Ge3TeSe2 (space group P21/m) was studied in HSE06 with spin–orbit coupling, where its conductivity-to-relaxation-time ratio (undoped, most conductive direction, 300 K) equals 0.00086 ×10¹⁸ per Ω m s, its conductivity-to-relaxation-time ratio (undoped, most conductive direction, 600 K) equals 0.13 ×10¹⁸ per Ω m s, its conductivity-to-relaxation-time ratio (undoped, most conductive direction, 900 K) equals 0.86 ×10¹⁸ per Ω m s, its undoped electrical conductivity normalised by relaxation time τ (second principal axis, 300 K) equals 0.00082 ×10¹⁸ per Ω m s, its undoped electrical conductivity normalised by relaxation time τ (second principal axis, 600 K) equals 0.12 ×10¹⁸ per Ω m s and its undoped electrical conductivity normalised by relaxation time τ (second principal axis, 900 K) equals 0.79 ×10¹⁸ per Ω m s. Ba₂Cd (space group I4/mmm, no. 139) was studied in r2SCAN+rVV10, where its Re ε_r at 633 nm wavelength equals -6.1 and its absorptive part ε_2 of the complex permittivity for 633 nm light equals 7.7. Cu10Si3 (space group P-43m) was studied in r2SCAN, where its ⟨ε_2^inter⟩ (λ = 800–2500 nm) equals 67.2, its average C_abs/V of a small sphere in water (λ = 700–1350 nm) equals 2.8 μm² per μm³ and its average C_abs/V of a small sphere in water (λ = 400–700 nm) equals 14.5 μm² per μm³. Within r2SCAN, GaHfRuSc (space group P4mm, no. 99) is found to have a Hf–Ru nearest-neighbor distance of 2.76 Å, a Sc–Ru nearest-neighbor distance of 2.82 Å and a Sc–Ga nearest-neighbor distance of 2.88 Å. Ca₃Cl₃N (space group P2₁/m, no. 11) was studied in the study of doping limits (r2SCAN, against HSE06's band edges), where its n-type pinning energy below the CBM equals -0.20 eV and its p-type doping limit relative to the valence band maximum equals 1.63 eV. The (11-20) surface of Ni2CuAl2 (space group R3m) (5.3 Å film) was studied in LDA, where its WF equals 4.46 eV. Within r2SCAN+U, BaF₈Sr₂V (space group P2/m, no. 10) is found to have an average vanadium spin moment with its induced spin polarisation included of 3 μ_B. Within r2SCAN, BaNiZn₃ (space group Pm3̄m, no. 221) is found to have an unscreened Drude ħω_p of 2.85 eV, an energy of the lowest-lying plasmon of 10.74 eV, a fraction of incident sunlight absorbed by an opaque specimen of 51 %, a luminous transmittance T_lum for a 10 nm thin film of 17 % and an average interband contribution to Im(ε) in the 800–2500 nm range of 14. BiCr₂FeO₈ (space group C2/m, no. 12) was studied in r2SCAN+U, where its effective density of states for holes at T = 300 K equals 4.9e+19 per cm³, its E(VB) − E(VB−1) in the spin channel of the valence-band maximum equals 0.44 eV and its energy separation between the spin-up and spin-down valence-band maxima equals 0.31 eV. SiGe(110) covered by Pt₂Si(112) was studied in r2SCAN+rVV10 with HSE06 band edges (remark: this method failed a lab check: a barrier's change between two metals on one substrate), where its electron barrier height equals 0.581 eV and its hole barrier height equals 0.427 eV. PRuS (space group P2₁/c, no. 14) was studied in HSE06, where its calculated band gap equals 1.24 eV. Co₂Nb₂Y (space group I4/mmm, no. 139) was studied in r2SCAN, where its N(E_F) equals 0.66 per eV per atom. AgBa₂Ga₃Zn₄ (space group P4̄m2, no. 115) was studied in r2SCAN, where its barium electric field gradient (V_zz) equals -3.74 ×10²¹ V/m², its barium electric field gradient (EFG) asymmetry parameter equals 0.13, its size of the Ba NMR quadrupolar coupling C_Q equals 21.4 MHz, its maximum barium nuclear quadrupole resonance (NQR) frequency equals 10.7 MHz, its silver electric field gradient (V_zz) equals 11.4 ×10²¹ V/m² and its silver electric field gradient (EFG) asymmetry parameter equals 0.00. Within r2SCAN, Am₄O₉Y (space group Imm2, no. 44) is found to have a (ρλ)_max (worst transport axis) of 182 ×10⁻¹⁶ Ω m² and a degree of transport spin polarisation of 100 %. Within r2SCAN, Al₈LaSr₃ (space group R3m, no. 160) is found to have a Re ε_r at 633 nm wavelength of -6.8 and an absorptive part ε_2 of the complex permittivity for 633 nm light of 20. RhSiSr (space group P2₁3, no. 198) was studied in r2SCAN, where its average volume per atom equals 22.6 Å3/atom.